## Mg₂VO₃(10-12) surface (P-3m1, trigonal)
the study of adsorption in HSE06+D4 (starting from r2SCAN's structures) results
energy of adsorption of hydrogen from D4-corrected HSE06: -0.03 eV
ΔE_ads(H₂O) at the HSE06-D4 level: -0.69 eV
difference in adsorption energies (H minus H₂O) at the HSE06-D4 level: 0.67 eV

## CaZn₂P₂(0001) surface (P-3m1, trigonal)
the study of adsorption in HSE06+D4 (starting from r2SCAN+rVV10's structures) results
remark: at this coverage
energy of adsorption of hydrogen from D4-corrected HSE06: 1.63 eV

## Y₂GaVO₆(21-1) surface (P2₁/c, monoclinic), slab: large
the study of adsorption in HSE06+D4 (starting from r2SCAN's structures) results
energy of adsorption of hydrogen from D4-corrected HSE06: -0.26 eV